r2SCAN run on LaYAu2Si2 [P-3m1, #164] finished: energy above hull = 0.0 meV/atom, cohesive energy = 4.97 eV/atom, states at Fermi level = 0.36 per eV per atom, unenhanced Sommerfeld coefficient = 5.16 mJ/(mol K²), density = 8.54 g/cm³, formation energy with spin-orbit coupling = -0.965 eV/atom
r2SCAN run on W2CoPt [I4/mmm, #139] finished: energy above hull = 104 meV/atom, cohesive energy = 6.61 eV/atom, states at Fermi level = 0.58 per eV per atom, unenhanced Sommerfeld coefficient = 5.44 mJ/(mol K²), density = 18.08 g/cm³, formation energy with spin-orbit coupling = -0.016 eV/atom
r2SCAN run on Hf2Ti4In2N [I4/mmm, #139] finished: energy above hull = 54 meV/atom, cohesive energy = 5.15 eV/atom, states at Fermi level = 0.74 per eV per atom, unenhanced Sommerfeld coefficient = 15.57 mJ/(mol K²), density = 8.38 g/cm³, formation energy with spin-orbit coupling = -0.596 eV/atom
r2SCAN run on Y2CoCdC [P4/mmm, #123] finished: energy above hull = 27 meV/atom, cohesive energy = 4.69 eV/atom, states at Fermi level = 0.47 per eV per atom, unenhanced Sommerfeld coefficient = 5.55 mJ/(mol K²), density = 6.32 g/cm³